Task: estimate the r2SCAN+rVV10 with HSE06 band edges result for the K$_2$MgH$_4$(001) (I4/mmm)/InP(100) (F-43m) heterojunction, fit 2.
Answer: valence offset (film less substrate) -2.05 eV and conduction offset (film less substrate) 1.18 eV

Q: What does r2SCAN+rVV10 with HSE06 band edges give for the MgF$_2$(110) (P4$_2$/mnm)/HfSiO$_4$(100) (I4$_1$/amd) heterojunction?
A: The valence offset (film less substrate) is -1.54 eV and the conduction offset (film less substrate) is 0.799 eV.

Q: What does r2SCAN+rVV10 with dielectric-dependent hybrid r2SCAN band edges give for the CdSiAs$_2$(101) (I-42d)/CdGeAs$_2$(101) (I-42d) heterojunction, fit 2 (remark: not checked against measurements)?
A: The valence offset (film less substrate) is -0.27 eV and the conduction offset (film less substrate) is 0.82 eV.

Q: What does r2SCAN+rVV10 with HSE06 band edges give for the K$_2$MgH$_4$(001) (I4/mmm)/BaSnO$_3$(110) (Pm-3m) heterojunction, fit 4?
A: The valence offset (film less substrate) is 2.51 eV and the conduction offset (film less substrate) is 4.53 eV.

Task: estimate the r2SCAN+rVV10 with HSE06 band edges result for the MgTiO$_3$(01-12) (R-3)/KPrO$_2$(10-14) (R-3m) heterojunction (remark: 4f levels left out).
Answer: valence offset (film less substrate) -0.168 eV and conduction offset (film less substrate) 0.0743 eV

Task: estimate the r2SCAN+rVV10 with HSE06 band edges result for the GeO$_2$(110) (P4$_2$/mnm)/CuSbS$_2$(001) (Pnma) heterojunction.
Answer: valence offset (film less substrate) -3.23 eV and conduction offset (film less substrate) -1.12 eV

Q: What does r2SCAN+rVV10 with HSE06 band edges give for the K$_2$O(110) (Fm-3m)/YF$_3$(010) (Pnma) heterojunction?
A: The valence offset (film less substrate) is 3.87 eV and the conduction offset (film less substrate) is -3.22 eV.

Q: What does HSE06 give for the Ge(110) (Fd-3m)/BeTe(110) (F-43m) heterojunction?
A: The valence offset (film less substrate) is 0.94 eV.

Q: What does r2SCAN+rVV10 with HSE06 band edges give for the BiI$_3$(01-12) (R-3)/Bi$_2$In$_4$S$_9$(100) (P2$_1$/m) heterojunction?
A: The valence offset (film less substrate) is 0.60 eV.

Q: What does r2SCAN+rVV10 with HSE06 band edges give for the La$_2$Pd$_2$O$_5$(100) (P4$_2$/m)/Si(111) (Fd-3m) heterojunction?
A: The valence offset (film less substrate) is -1.58 eV and the conduction offset (film less substrate) is 0.168 eV.

Q: What does r2SCAN+rVV10 with HSE06 band edges give for the La$_2$TiO$_5$(001) (Pnma)/BaB$_2$Se$_6$(001) (Cmce) heterojunction?
A: The valence offset (film less substrate) is -0.61 eV and the conduction offset (film less substrate) is 1.90 eV.

Q: What does r2SCAN+rVV10 with HSE06 band edges give for the ScAlN$_2$(010) (Pmc2$_1$) [wurtzite (10-10)]/SiO$_2$(001) (I-42d) heterojunction?
A: The valence offset (film less substrate) is 2.08 eV and the conduction offset (film less substrate) is -1.53 eV.